First-principles data

TiMoSb in I4mm
functional: DFT-r2SCAN
conventional cell volume: 104.6 Å³
number of formula units Z: 2
volume per atom: 17.43 Å³

CdGeO3 in R-3c
functional: DFT (LDA)
conventional cell volume (hexagonal axes): 306.2 Å³
number of atoms in the cell: 30

C15 ScFe2
functional: DFT-PBE
conventional cell volume (24 atoms): 336.5 Å³

WSiC2 in P-4m2
functional: DFT-PBE
conventional cell volume (4 atoms): 47.80 Å³
volume per atom: 11.95 Å³

Ta2MoO6 in P-31m
functional: DFT-HSE06
conventional cell volume: 106.4 Å³
number of atoms in the cell: 9
volume per atom: 11.82 Å³

TiWP2 in P-6m2
functional: DFT-r2SCAN
conventional cell volume: 59.16 Å³
number of atoms in the cell: 4
volume per atom: 14.79 Å³

VWMo2Si8 in Cmm2
functional: DFT-r2SCAN
conventional cell volume: 316.6 Å³
number of formula units Z: 2
volume per atom: 13.19 Å³

MgAlON in R3m
functional: r²SCAN+rVV10
conventional cell volume (hexagonal axes): 132.2 Å³
number of atoms in the cell: 12
volume per atom: 11.02 Å³

YbAl2 in Fd-3m
functional: HSEsol
conventional cell volume: 493.2 Å³
number of atoms in the cell: 24

Hf2AlGa5 in Cmmm
functional: BEEF-vdW
conventional cell volume (16 atoms): 276.7 Å³

SnMoS2Se2 in P3m1
functional: PBE+D3(BJ)
conventional cell volume: 124.5 Å³
number of atoms in the cell: 6

WCr5 in P-1
functional: DFT-PBEsol
conventional cell volume: 71.92 Å³
number of atoms in the cell: 6
volume per atom: 11.99 Å³

Be2MnF6 in C2
functional: r²SCAN+U
conventional cell volume (Z = 2): 227.5 Å³

V2WMo2 in R-3m
functional: DFT-PBEsol
conventional cell volume (hexagonal axes): 215.7 Å³
number of formula units Z: 3

wolframite-type ScTaO4 in P2/c
functional: r²SCAN+D3(BJ)
conventional cell volume: 138.6 Å³
number of atoms in the cell: 12

Ba31O30(OH)Cl in I4mm
functional: DFT-r2SCAN
conventional cell volume (Z = 2): 2755 Å³

LiBaP in P63/mmc
functional: DFT-r2SCAN
conventional cell volume: 153.6 Å³
number of formula units Z: 2

CsK2InP2 in Ibam
functional: r²SCAN+rVV10
conventional cell volume: 810.2 Å³
number of atoms in the cell: 24
volume per atom: 33.76 Å³

In5SnSb3Te in P1
functional: DFT-r2SCAN
conventional cell volume: 357.6 Å³
number of atoms in the cell: 10

SnSi11 in P3m1
functional: GFN1-xTB (tight binding)
conventional cell volume (Z = 1): 272.0 Å³
volume per atom: 22.67 Å³

Au2Bi2SnSb in Pmm2
functional: MACE-MPA-0 (machine-learned potential)
remark: doubtful: it relaxed to a cell whose proportions differ from the given one's by over 8%
conventional cell volume: 335.6 Å³
number of formula units Z: 2

Si3C in P3m1
functional: SCAN
conventional cell volume: 58.63 Å³
number of formula units Z: 1

wurtzite GaSb
functional: PET-MAD-S 1.6 (machine-learned potential)
conventional cell volume: 115.7 Å³
number of atoms in the cell: 4

WTeMo2O12 in Cm
functional: DFT-PBEsol
conventional cell volume: 442.0 Å³
number of formula units Z: 2

Zr2GeSiO8 in P2/m
functional: DFT-r2SCAN
conventional cell volume: 128.8 Å³
number of atoms in the cell: 12

Ba2LaGaSe5 in Ima2
functional: SCAN
conventional cell volume: 1047 Å³
number of formula units Z: 4

BaAuO2 in C2/m
functional: MACE-MPA-0 (machine-learned potential)
conventional cell volume (16 atoms): 300.0 Å³

Ba3NiO4 in R-3c
functional: SOGGA
conventional cell volume (hexagonal axes, Z = 6): 846.9 Å³

InGaB2As4 in Amm2
functional: DFT-HSE06
conventional cell volume: 305.7 Å³
number of atoms in the cell: 16
volume per atom: 19.11 Å³

CsAuHg in Imm2
functional: DFT-r2SCAN
conventional cell volume: 389.2 Å³
number of atoms in the cell: 12

Li3InBr6 in C2/m
functional: optB86b-vdW
conventional cell volume: 502.6 Å³
number of atoms in the cell: 20

cubic SrFeO3
functional: MACE-MPA-0 (machine-learned potential)
conventional cell volume: 60.29 Å³
number of formula units Z: 1